Simulation summary

V2AlC MAX phase by DFT (PBEsol) → cell volume (Z = 2) 93.45 Å³
HfTiTe6 in Pm by r2SCAN+rVV10 → conventional cell volume 226.1 Å³, number of formula units Z 1
trigonal HfVSn3S10 in P3m1 by r2SCAN+D3(BJ) → volume of the unit cell 325.6 Å³, number of formula units Z 1, volume per atom 21.71 Å³
trigonal NaSnVCl6 in P-31c by r2SCAN+U+rVV10 → cell volume V (Z = 2) 448.4 Å³, volume per atom 24.91 Å³